| Compound | Symmetry | Case | Theory | Remark | Surface energy γ [J/m^2] |
|---|---|---|---|---|---|
| HfNbMn4 | P63mc | (11-21) surface | DFT-PBEsol | - | 3.17 |
| La3VO6 | Cmc21 | (110) surface, ending in O over La, O and V | r2SCAN+U | - | 0.79 |
| Bi6RuO12 | P-1 | (01-1) surface, top layer Bi, then O and O | DFT-r2SCAN | - | 0.31 |
| TlCdB5O10 | P21/c | (010) surface | DFT-r2SCAN | - | 0.80 |
| Ti5Si4 | P41212 | (211) surface | DFT-r2SCAN | - | 2.18 |
| NiPt2 | Pnma | (013) surface | DFT-r2SCAN | - | 1.72 |
| zinc blende cadmium(II) selenide | - | (100) surface | DFT-r2SCAN | - | 0.47 |
| CaAl2Si2-type BaMg2As2 | - | (0001) surface, top layer Mg, then As | r2SCAN+rVV10 | - | 0.83 |
| SrOs3RhB4 | P2 | (10-1) surface | DFT-r2SCAN | - | 1.75 |
| ScZr2NbFe8 | R3m | (11-26) surface | r2SCAN+rVV10 | - | 2.65 |
| Ti2W3Re2Os | R-3m | (11-20) surface | DFT-r2SCAN | - | 3.32 |
| Li3Mg5PbBi3 | R3m | (11-20) surface | DFT-r2SCAN | - | 0.50 |
| Nb2W8Mo | C2/m | (001) surface, 20.5 Å film | PET-MAD-S 1.6 (machine-learned potential) | - | 3.58 |
| MgLa2Pt2Al3 | Cm | (010) surface, thickness t = 10.8 Å | DFT-HSE06 | doubtful: it includes the strain energy of another functional's geometry | 1.34 |
| Ni3Cu | C2/m | (010) surface, 4.9 Å film | DFT-HSE06 | doubtful: it includes the strain energy of another functional's geometry | 1.50 |
| Ra2Sn | Pnma | (102) surface | DFT-r2SCAN | - | 0.47 |
| ZrTiB4 | P6/mmm | (11-20) surface, thickness t = 6.2 Å | GAM | doubtful: it includes the strain energy of another functional's geometry | 4.33 |
| Mg5Sc2O8 | I4/mmm | (111) surface | DFT-r2SCAN | - | 1.57 |
| Ba4SrCa4 | I4/mmm | (101) surface, ending in 2 Ca over Ba | DFT-r2SCAN | - | 0.40 |
| Hf3SiN | Cmcm | (110) surface, thickness t = 12.9 Å | r2SCAN+SOC | doubtful: it includes the strain energy of another functional's geometry | 2.43 |
| KNa2Pb3Mg3In3Se12 | P2/m | (120) surface | DFT-r2SCAN | - | 0.39 |
| TiBi2 | Fddd | (001) surface | DFT-r2SCAN | - | 0.67 |
| VFeGa | I4mm | (110) surface, 6.0 Å film | MACE-MPA-0 (machine-learned potential) | - | 1.81 |
| Sc6Ru5Sn | Immm | (001) surface, thickness t = 20.3 Å | PET-OMat-S (machine-learned potential) | - | 1.87 |